Computed values

Calculations on orthorhombic RbInBr2 [Amm2, No. 38] with r2SCAN+rVV10 yield an indirect exciton binding energy including ionic screening of 0.0588 eV, an EB of the lowest-lying exciton with ionic screening included of 0.0588 eV, a radius of the lowest excitonic state with phonon screening of 12.5 Å, a phonon energy ħω below which 90% of the lattice screening arises of 19 meV, a fraction of the lowest exciton's binding energy lost to lattice screening of 60 % and an Eb(direct exciton)/ħω(highest polar phonons) of 4.30.